TcSiO4 (Cmmm) by DFT-r2SCAN → unit cell volume (Z = 4) 223.4 Å³
Rh2PdTe4 (#12) by DFT-r2SCAN → unit cell volume 322.0 Å³, number of atoms in the cell 14
LiH3NCl (P21) by rev-vdW-DF2 → unit cell volume (Z = 2) 139.9 Å³
RhIrCr6 (#200) by SevenNet-l3i5 (machine-learned potential) → unit cell volume (8 atoms) 99.99 Å³, volume per atom 12.50 Å³
MoO2 (Fm-3m) by DFT-PBEsol → unit cell volume 117.4 Å³, number of formula units Z 4, volume per atom 9.785 Å³
LaOCl (P4/nmm) by PET-MAD-S 1.6 (machine-learned potential) → unit cell volume (6 atoms) 117.3 Å³
GeSi2Se6 (#15) by r²SCAN+rVV10 → unit cell volume 1956 Å³, number of atoms in the cell 72, volume per atom 27.17 Å³
YPd2In (Fm-3m) by PET-OMAD-S (machine-learned potential) → unit cell volume 299.1 Å³, number of atoms in the cell 16